{"formula": "ScNiGa5", "sg": "P4/mmm", "xc": "r²SCAN+rVV10", "share of sunlight that a flat surface absorbs [%]": 37, "plasmonic quality −ε1/ε2 at 1064 nm": 0.10, "reflectance at 1064 nm [%]": 66, "transmittance of daylight through a film 10 nm thick [%]": 14, "contrast of the reflectance between polarisations at 1064 nm [points]": 9, "ratio of the second-greatest to the greatest of the three principal plasma energies": 1}
{"formula": "BiSb₂", "sg": "P3̄m1", "xc": "r²SCAN+rVV10", "share of sunlight that a flat surface absorbs [%]": 28, "plasmonic quality −ε1/ε2 at 633 nm": 0.18, "reflectance at 633 nm [%]": 70}
{"formula": "Zr₂NbTc₃", "sg": "P3̄m1", "xc": "r²SCAN+rVV10", "share of sunlight that a flat surface absorbs [%]": 39, "plasmonic quality −ε1/ε2 at 633 nm": 0.00, "reflectance at 633 nm [%]": 52, "transmittance of daylight through a film 10 nm thick [%]": 15, "contrast of the reflectance between polarisations at 633 nm [points]": 2, "mean ε2 of the transitions between bands from 800 to 2500 nm": 20.1}
{"formula": "Nb₂Te", "sg": "P4/nmm", "xc": "r²SCAN", "share of sunlight that a flat surface absorbs [%]": 46, "transmittance of daylight through a film 200 nm thick [%]": 0.0, "reflectance at 633 nm [%]": 55, "plasmonic quality −ε1/ε2 at 633 nm": 0.00, "contrast of the reflectance between polarisations at 633 nm [points]": 8}
{"formula": "LiPtBi", "sg": "F-43m", "xc": "r²SCAN", "share of sunlight that a flat surface absorbs [%]": 32, "plasmonic quality −ε1/ε2 at 633 nm": 1.84, "reflectance at 633 nm [%]": 77, "transmittance of daylight through a film 10 nm thick [%]": 56, "contrast of the reflectance between polarisations at 633 nm [points]": 0, "ratio of the second-greatest to the greatest of the three principal plasma energies": 1}
{"formula": "K₄Li₅Au", "sg": "I4/mmm", "xc": "r²SCAN", "share of sunlight that a flat surface absorbs [%]": 20, "plasmonic quality −ε1/ε2 at 555 nm": 2.29, "reflectance at 555 nm [%]": 78, "transmittance of daylight through a film 10 nm thick [%]": 75, "contrast of the reflectance between polarisations at 555 nm [points]": 26}
{"formula": "LuPd₂Zn", "sg": "Fm3̄m", "xc": "r²SCAN", "share of sunlight that a flat surface absorbs [%]": 28, "plasmonic quality −ε1/ε2 at 633 nm": 0.75, "reflectance at 633 nm [%]": 57, "transmittance of daylight through a film 10 nm thick [%]": 50, "contrast of the reflectance between polarisations at 633 nm [points]": 0, "mean ε2 of the transitions between bands from 800 to 2500 nm": 11.5}
{"formula": "MgPdGa", "sg": "Pnma", "xc": "r²SCAN", "share of sunlight that a flat surface absorbs [%]": 31, "plasmonic quality −ε1/ε2 at 633 nm": 0.82, "reflectance at 633 nm [%]": 71, "transmittance of daylight through a film 10 nm thick [%]": 31}
{"formula": "CuSbTe", "sg": "Cmcm", "xc": "r²SCAN", "share of sunlight that a flat surface absorbs [%]": 42, "plasmonic quality −ε1/ε2 at 633 nm": 0.05, "reflectance at 633 nm [%]": 52, "transmittance of daylight through a film 10 nm thick [%]": 53}
{"formula": "SrNi₂As₂", "sg": "I4/mmm", "xc": "r²SCAN", "share of sunlight that a flat surface absorbs [%]": 43, "transmittance of daylight through a film 200 nm thick [%]": 0.0}
{"formula": "RbAu", "sg": "Cmcm", "case": "wavelength: 633, thickness: 10", "xc": "GGA-PBEsol", "share of sunlight that a flat surface absorbs [%]": 68, "transmittance of daylight through a film 10 nm thick [%]": 50, "width of the hyperbolic range of photon energy [eV]": 0.20, "contrast of the reflectance between polarisations at 633 nm [points]": 30}
{"formula": "CaPd₂Al₂", "sg": "I4/mmm", "xc": "r²SCAN", "share of sunlight that a flat surface absorbs [%]": 21, "plasmonic quality −ε1/ε2 at 633 nm": 2.34, "reflectance at 633 nm [%]": 85, "transmittance of daylight through a film 10 nm thick [%]": 44, "contrast of the reflectance between polarisations at 633 nm [points]": 5, "ratio of the second-greatest to the greatest of the three principal plasma energies": 1}
{"formula": "Ge₂SbTe₂", "sg": "I4/mmm", "xc": "r²SCAN", "share of sunlight that a flat surface absorbs [%]": 20, "plasmonic quality −ε1/ε2 at 350 nm": 2.95, "reflectance at 350 nm [%]": 84, "transmittance of daylight through a film 10 nm thick [%]": 10, "contrast of the reflectance between polarisations at 350 nm [points]": 1, "ratio of the second-greatest to the greatest of the three principal plasma energies": 1}
{"formula": "Hf3N2Cl2", "sg": "R3m", "xc": "r²SCAN+rVV10", "share of sunlight that a flat surface absorbs [%]": 43, "plasmonic quality −ε1/ε2 at 633 nm": 0.41, "reflectance at 633 nm [%]": 61, "contrast of the reflectance between polarisations at 633 nm [points]": 10}
{"formula": "ThNiSi", "sg": "I4₁md", "xc": "r²SCAN", "share of sunlight that a flat surface absorbs [%]": 46, "plasmonic quality −ε1/ε2 at 633 nm": 0.00, "reflectance at 633 nm [%]": 51, "contrast of the reflectance between polarisations at 633 nm [points]": 4, "ratio of the second-greatest to the greatest of the three principal plasma energies": 1}
{"formula": "Hg₃I", "sg": "Fdd2", "xc": "r²SCAN+rVV10", "share of sunlight that a flat surface absorbs [%]": 57, "plasmonic quality −ε1/ε2 at 633 nm": 0.00, "reflectance at 633 nm [%]": 39, "transmittance of daylight through a film 10 nm thick [%]": 45, "contrast of the reflectance between polarisations at 633 nm [points]": 21, "ratio of the second-greatest to the greatest of the three principal plasma energies": 0.42}
{"formula": "LuSe3", "sg": "Cmcm", "xc": "r²SCAN+rVV10", "share of sunlight that a flat surface absorbs [%]": 36, "plasmonic quality −ε1/ε2 at 633 nm": 3.47, "reflectance at 633 nm [%]": 68}
{"formula": "LiCuAl₂", "sg": "Fm3̄m", "xc": "r²SCAN", "share of sunlight that a flat surface absorbs [%]": 35, "plasmonic quality −ε1/ε2 at 300 nm": 1.32, "reflectance at 300 nm [%]": 70, "transmittance of daylight through a film 10 nm thick [%]": 10, "contrast of the reflectance between polarisations at 300 nm [points]": 0, "ratio of the second-greatest to the greatest of the three principal plasma energies": 1}
{"formula": "MgPd2Si", "sg": "Fm-3m", "xc": "r²SCAN", "share of sunlight that a flat surface absorbs [%]": 30, "plasmonic quality −ε1/ε2 at 800 nm": 6.87, "reflectance at 800 nm [%]": 93, "transmittance of daylight through a film 10 nm thick [%]": 73, "contrast of the reflectance between polarisations at 800 nm [points]": 0}
{"formula": "CaPdZn", "sg": "Pnma", "xc": "r²SCAN", "share of sunlight that a flat surface absorbs [%]": 34, "plasmonic quality −ε1/ε2 at 633 nm": 0.54, "reflectance at 633 nm [%]": 65, "transmittance of daylight through a film 10 nm thick [%]": 31, "contrast of the reflectance between polarisations at 633 nm [points]": 13, "ratio of the second-greatest to the greatest of the three principal plasma energies": 0.84}
{"formula": "CuAuGa₈", "sg": "Cmmm", "xc": "r²SCAN", "share of sunlight that a flat surface absorbs [%]": 21, "plasmonic quality −ε1/ε2 at 633 nm": 0.93, "reflectance at 633 nm [%]": 78, "transmittance of daylight through a film 10 nm thick [%]": 13, "contrast of the reflectance between polarisations at 633 nm [points]": 1, "mean ε2 of the transitions between bands from 800 to 2500 nm": 60.3}
{"formula": "ThBi₄Te", "sg": "P4/nmm", "xc": "r²SCAN", "share of sunlight that a flat surface absorbs [%]": 26, "plasmonic quality −ε1/ε2 at 633 nm": 0.64, "reflectance at 633 nm [%]": 74, "contrast of the reflectance between polarisations at 633 nm [points]": 22}
{"formula": "Ba₂Pd₄Sb₂Se", "sg": "P3̄m1", "xc": "r²SCAN", "share of sunlight that a flat surface absorbs [%]": 51, "plasmonic quality −ε1/ε2 at 633 nm": 0.00, "reflectance at 633 nm [%]": 48, "transmittance of daylight through a film 10 nm thick [%]": 51, "contrast of the reflectance between polarisations at 633 nm [points]": 0, "mean ε2 of the transitions between bands from 800 to 2500 nm": 17.7}
{"formula": "Z-phase CrNbN", "xc": "r²SCAN+rVV10", "share of sunlight that a flat surface absorbs [%]": 45, "plasmonic quality −ε1/ε2 at 633 nm": 0.00, "reflectance at 633 nm [%]": 49}
{"formula": "ScZn2Ga3", "sg": "P4mm", "xc": "r²SCAN", "share of sunlight that a flat surface absorbs [%]": 28, "plasmonic quality −ε1/ε2 at 633 nm": 0.44, "reflectance at 633 nm [%]": 74, "transmittance of daylight through a film 10 nm thick [%]": 10, "contrast of the reflectance between polarisations at 633 nm [points]": 6, "ratio of the second-greatest to the greatest of the three principal plasma energies": 1}
{"formula": "ZrCuGe", "sg": "Pnma", "xc": "r²SCAN", "share of sunlight that a flat surface absorbs [%]": 49, "plasmonic quality −ε1/ε2 at 300 nm": 0.00, "reflectance at 300 nm [%]": 43, "transmittance of daylight through a film 10 nm thick [%]": 24, "contrast of the reflectance between polarisations at 300 nm [points]": 2, "ratio of the second-greatest to the greatest of the three principal plasma energies": 0.77}
{"formula": "LiMgGa", "sg": "P6̄2m", "xc": "r²SCAN", "share of sunlight that a flat surface absorbs [%]": 31, "plasmonic quality −ε1/ε2 at 250 nm": 2.03, "reflectance at 250 nm [%]": 73, "transmittance of daylight through a film 10 nm thick [%]": 18}
{"formula": "K2CoPt3Te6", "sg": "P-3m1", "xc": "r²SCAN+rVV10", "share of sunlight that a flat surface absorbs [%]": 65}
{"formula": "ZrRhSi", "sg": "Pnma", "xc": "r²SCAN", "share of sunlight that a flat surface absorbs [%]": 48, "plasmonic quality −ε1/ε2 at 633 nm": 0.00, "reflectance at 633 nm [%]": 53, "transmittance of daylight through a film 10 nm thick [%]": 24, "contrast of the reflectance between polarisations at 633 nm [points]": 2, "mean ε2 of the transitions between bands from 800 to 2500 nm": 25.2}
{"formula": "Ni₆Ga₂C", "sg": "Fm3̄m", "xc": "r²SCAN", "share of sunlight that a flat surface absorbs [%]": 42, "plasmonic quality −ε1/ε2 at 532 nm": 0.26, "reflectance at 532 nm [%]": 53, "transmittance of daylight through a film 10 nm thick [%]": 31, "contrast of the reflectance between polarisations at 532 nm [points]": 0}
{"formula": "Nb2CAs MAX phase", "sg": "P63/mmc", "xc": "r²SCAN", "share of sunlight that a flat surface absorbs [%]": 43, "plasmonic quality −ε1/ε2 at 800 nm": 0.07, "reflectance at 800 nm [%]": 59, "transmittance of daylight through a film 10 nm thick [%]": 24, "contrast of the reflectance between polarisations at 800 nm [points]": 13, "ratio of the second-greatest to the greatest of the three principal plasma energies": 0.87}
{"formula": "KTh₂Te₆", "sg": "I4/mmm", "xc": "r²SCAN", "share of sunlight that a flat surface absorbs [%]": 55, "plasmonic quality −ε1/ε2 at 633 nm": 0.00, "reflectance at 633 nm [%]": 37, "transmittance of daylight through a film 10 nm thick [%]": 59}